- GeSbZr₆ (space group Pm3̄, cubic): OFR2 cell volume V 167.2 Å³, number of formula units Z 1